{"compound": "Sr3BaF8", "space_group": "#221", "system": "Ba vacancy defect (Vac_Ba)", "method": "r2SCAN with HSE06 band edges", "remark": "further charges may be stable", "zero phonon line (electron capture at charge -1) [eV]": 5.39, "relaxation energy (electron capture at charge -1) [eV]": 2.19, "mean phonon energy (electron capture at charge -1) [meV]": 26, "lower bound on the Huang Rhys factor (electron capture at charge -1)": 83.9, "classical barrier to nonradiative capture (electron capture at charge -1) [eV]": 1.17, "emission peak if radiative (electron capture at charge -1) [eV]": 3.20}